{"formula": "GdMnRuGe2", "sg": "I-4m2", "xc": "DFT (PBEsol)", "volume of the unit cell [Å³]": 169.9, "number of formula units Z": 2}
{"formula": "LiRhGeO4", "sg": "P4122", "xc": "HSE06 hybrid DFT", "unit cell volume (28 atoms) [Å³]": 287.3}
{"formula": "GaAlSb2", "sg": "R3m, no. 160", "xc": "DFT-LDA", "conventional cell volume (hexagonal axes) [Å³]": 337.1, "number of formula units Z": 3, "volume per atom [Å³]": 28.09}
{"formula": "3R-MoSe2", "sg": "R3m", "xc": "PET-OMat-S+D3(BJ) (machine-learned potential)", "volume of the conventional unit cell (hexagonal axes, 9 atoms) [Å³]": 177.3}